First-principles data

Calculations on the (100) surface of VMoN in P4/nmm (4.3 Å film) with PBEsol+DMFT yield a Sommerfeld coefficient γ of 12.093 mJ/(mol K²).
Calculations on Mo₂PtSe₆ in C2/m, no. 12 with PBEsol+DMFT yield a Sommerfeld coefficient γ of 2.970 mJ/(mol K²).
With PBEsol+DMFT, we obtain for PdAg₇ in Fm3̄m, no. 225 a Sommerfeld coefficient γ of 4.224 mJ/(mol K²).
With PBEsol+DMFT, we obtain for Hf4ZrRh in P4/mmm (-1% uniaxial strain along [001]) a Sommerfeld coefficient γ of 14.442 mJ/(mol K²).
Calculations on Zr₂NiSi₂ in Immm, no. 71 with PBEsol+DMFT yield a Sommerfeld coefficient γ of 8.985 mJ/(mol K²).
Calculations on YCu₂O₄ in I4₁/a, no. 88 (under biaxial strain of +3% in the (001) plane, other dimensions fixed) with PBEsol+DMFT yield a Sommerfeld coefficient γ of 16.849 mJ/(mol K²).
With PBEsol+DMFT, we obtain for ZrCoPtAl in F4̄3m, no. 216 (constrained to the TiCoPtAl lattice) a Sommerfeld coefficient γ of 20.768 mJ/(mol K²).
Calculations on Hf₅Cr in Cmmm, no. 65 with PBEsol+DMFT yield a Sommerfeld coefficient γ of 22.914 mJ/(mol K²).
Calculations on Mo₅S₆ in P3̄1c, no. 163 with PBEsol+DMFT yield a Sommerfeld coefficient γ of 18.50 mJ/(mol K²).
Calculations on rutile niobium dioxide (NbO2) with PBEsol+DMFT yield a Sommerfeld coefficient γ of 4.200 mJ/(mol K²).
Calculations on YCr₂Ga₂ in I4/mmm, no. 139 with PBEsol+DMFT yield a Sommerfeld coefficient γ of 27.395 mJ/(mol K²).
Calculations on NiAl₄ in I4/m, no. 87 ((001) plane strained biaxially by -2.4%) with PBEsol+DMFT yield a Sommerfeld coefficient γ of 5.235 mJ/(mol K²).